Simulation summary

Compound & Case & Theory & Remark & Ionization potential [eV] \\
\hline
ScGeBiTe$_{4}$ & two-dimensional (2D) nanosheet, +1% in-plane biaxial strain & mTASK & doubtful & 6.06 \\